{"compound": "β-Si3N4", "space_group": "P63/m", "system": "C on N's site next to interstitial O", "method": "HSE06", "remark": "the host may rearrange around C_N–O_i(-3)", "magnetic moment (q = -3) [μB]": 0}